optB86b-vdW predicts that Sn<sub>4</sub>As<sub>3</sub> in R-3m, No. 166 (remark: the same as without the splitting, since it is a metal in optB86b-vdW) has a maximum phonon frequency at Γ with the non-analytical term correction of 164 1/cm.
r²SCAN+rVV10 with HSE06 band edges predicts that a Sm-for-Pd substitution in PdGeO₄ in C2/m (μ_i fixed by the host's decomposition phases) has a defect formation energy at mid-gap of 3.47 eV.
r²SCAN+SOC predicts that Ag<sub>2</sub>HgGeSeS<sub>3</sub> in Cm, No. 8 (remark: The undoped crystal's own electrons and holes change the coefficient by 10 μV/K or more up to 10¹⁹ per cm³ at 600 K and up to 10²⁰ at 900 K, and the second set's often at heavier doping and lower temperature too. Those values, of which some even have their sign reversed, hang on the gap, and on giving electrons and holes the same relaxation time. r2SCAN usually makes a gap too narrow. HSE06 gives these bands a gap of 1.04 eV) has an intrinsic Seebeck coefficient along the direction of highest electrical conductivity at room temperature of -371 μV/K, an intrinsic Seebeck coefficient along the direction of highest electrical conductivity at 600 K of -158 μV/K, an intrinsic Seebeck coefficient along the direction of highest electrical conductivity at 900 K of -102 μV/K, a Seebeck coefficient S of the undoped material at room temperature along the axis of second-highest conductivity of -649 μV/K, a Seebeck coefficient S of the undoped material at 600 K along the axis of second-highest conductivity of -310 μV/K and a Seebeck coefficient S of the undoped material at 900 K along the axis of second-highest conductivity of -210 μV/K.
r²SCAN+rVV10 predicts that 1L-BiTeBr/1L-BiI<sub>3</sub> has an interlayer binding energy per unit area of 8.69 meV/Å^2 and an interlayer distance d of 3.605 angstrom.